Calculated properties

PdRu$_2$Y$_3$ in P4/mmm, no. 123 / r²SCAN / C$_{11}$: 202 GPa / C$_{12}$: 64.9 GPa / C$_{13}$: 69.7 GPa / C$_{33}$: 187 GPa / C$_{44}$: 37.0 GPa / C$_{66}$: 39.5 GPa
ZrPbO$_3$ in P2$_1$/c, no. 14 / r²SCAN / E$_{hull}$: 60 meV/atom / cohesive energy of the solid: 6.09 eV atom⁻¹ / ρ: 7.66 g/cm^3 / ΔH$_f$ (incl. SOC): -2.629 eV atom⁻¹ [experimental value: ZrPbO3 (Pbam): density 8.3 g/cm³]
PtAu2Zn3 in C2/c / r²SCAN / interband part of Im ε(ω) at a photon energy of 0.5 eV: 56 / interband part of Im ε(ω) at a photon energy of 0.75 eV: 26 / interband part of Im ε(ω) at a photon energy of 1 eV: 21 / interband part of Im ε(ω) at a photon energy of 1.25 eV: 16 / interband part of Im ε(ω) at a photon energy of 1.5 eV: 11 / interband part of Im ε(ω) at a photon energy of 2 eV: 18
AsP in C2/m, no. 12 / r2SCAN+rVV10 / bulk modulus: 47 GPa
NiZr$_3$O in Cmcm, no. 63 / r²SCAN / DOS(E$_F$): 0.63 per eV per atom
WLa$_2$O$_6$ in P2$_1$2$_1$2$_1$, no. 19 / r2SCAN + spin-orbit coupling / spin splitting of the valence band: 4 meV / conduction-band spin splitting Δ$_c$: 89 meV / k-linear conduction-band spin-splitting coefficient: 0.38 eV Å
ZnPtPdMg in I$\bar{4}$m2, no. 119 / r²SCAN / mean Bader effective charge Q$_B$ of Mg: 1.62 e / mean Bader effective charge Q$_B$ of Pd: -0.71 e / mean Bader effective charge Q$_B$ of Pt: -1.34 e / mean Bader effective charge Q$_B$ of Zn: 0.43 e
VTi$_3$C$_4$ in Cmmm, no. 65 / r²SCAN / Δ$_{SC}$: 0.41 meV / relative spread of SC gap values: 88 % / London penetration length: 52 nm / coherence length: 180 nm / phonon-enhanced Sommerfeld coefficient: 8.2 mJ/(K² mol of formula units) / N_↑(E$_F$) + N_↓(E$_F$): 0.29 per eV per atom